DFT results

Ta5Ir4Au (space group P4/mmm)
functional: r²SCAN
wavelength (dip in reflectance): 680 nm
reflectance (dip in reflectance): 40 %

Sr3ZnPtO6 (space group R-3c), (11-20) surface, ending in 2 Sr over 2 O, from the bulk band edges
functional: HSE06
surface electron affinity: -0.49 eV

monoclinic TiNi2Pd6 (space group C2/m, No. 12)
functional: r²SCAN
mean Bader charge (Ti): 1.58 e
mean Bader charge (Ni): 0.12 e
mean Bader charge (Pd): -0.30 e

tetragonal MgNb4Pt5 (space group P4/mmm, No. 123)
functional: r²SCAN
mean Bader charge (Mg): 1.60 e
mean Bader charge (Nb): 1.15 e
mean Bader charge (Pt): -1.24 e